First-principles data

We ran r2SCAN+rVV10 on NdCoH6 (01-12) [R-3m, No. 166] (remark: 4f levels left out) and found that its surface semi-local DFT electron affinity (EA) is 4.19 eV and its surface ionisation energy I at the semilocal level is 6.21 eV.